Within r2SCAN, HfTi2TaN4 (Cmcm) is found to have a unit cell volume (32 atoms) of 332.2 Å³.
Within PBEsol, Na2GaAlO4 (I-4) is found to have a unit cell volume of 201.7 Å³ and a number of formula units Z of 2.
TaHTe2 (R3m) was studied in r2SCAN+rVV10, where its unit cell volume (hexagonal axes, 12 atoms) equals 247.6 Å³.
Within r2SCAN, AuAg2In (P-3m1) is found to have a unit cell volume (Z = 1) of 75.60 Å³.
Within rVV10, LiTlO (P63mc) is found to have a unit cell volume (6 atoms) of 102.2 Å³.
Within PBE, H4B2O4 (P21/c) (remark: it relaxed far from the starting structure) is found to have a unit cell volume of 458.8 Å³ and a number of atoms in the cell of 40.
CsRbBr5Cl (P21) was studied in r2SCAN+rVV10, where its unit cell volume (16 atoms) equals 583.5 Å³.
Within PBE, NbVO4 (Cmmm) is found to have a unit cell volume of 133.8 Å³ and a number of formula units Z of 2.
Within r2SCAN, PmAlH6 (R-3m) is found to have a unit cell volume (hexagonal axes, Z = 3) of 217.0 Å³.
Within r2SCAN, SrSe2O5 (P-1) is found to have a unit cell volume of 513.6 Å³ and a number of atoms in the cell of 32.
Within r2SCAN, BaRhSi (P4/nmm) is found to have a unit cell volume (6 atoms) of 169.3 Å³ and a volume per atom of 28.22 Å³.
Cu3Tl2In2Ga8 (I4/mmm) was studied in PBEsol, where its unit cell volume (30 atoms) equals 580.8 Å³.
Sc2HfCu2 (P-3m1) was studied in PBEsol, where its unit cell volume (Z = 1) equals 93.98 Å³ and its volume per atom equals 18.80 Å³.
SrPt2O4 (P-1) was studied in r2SCAN, where its unit cell volume (Z = 2) equals 186.5 Å³.
In3As2Sb (Cm) was studied in SevenNet-0 (machine-learned potential), where its unit cell volume equals 763.8 Å³, its number of formula units Z equals 4 and its volume per atom equals 31.82 Å³.
Cs2YbP2O7 (Cm) was studied in r2SCAN, where its unit cell volume equals 402.5 Å³ and its number of formula units Z equals 2.
Within PBE, beta-Li3N is found to have a unit cell volume (8 atoms) of 70.83 Å³.
Rb2MgGeO4 (I-4) was studied in r2SCAN+D3(BJ)-ATM, where its unit cell volume equals 263.4 Å³ and its number of atoms in the cell equals 16.
Within r2SCAN+rVV10, Mg6SnO8 (Fm-3m) is found to have a unit cell volume of 617.2 Å³ and a number of atoms in the cell of 60.
CsHoZnTe3 (Cmcm) was studied in PBE, where its unit cell volume (Z = 4) equals 897.4 Å³ and its volume per atom equals 37.39 Å³.
FeCo4Pt (P6/mmm) was studied in PET-OMat-S (machine-learned potential), where its unit cell volume (Z = 1) equals 72.20 Å³.
Within r2SCAN, Lu2Cr2CSi2 (Fmmm) is found to have a unit cell volume (28 atoms) of 425.5 Å³.
Within r2SCAN, HfCoGe (P-62m) is found to have a unit cell volume (9 atoms) of 136.5 Å³.
Th3OsPt2 (Pnma) was studied in r2SCAN, where its unit cell volume equals 608.9 Å³ and its number of atoms in the cell equals 24.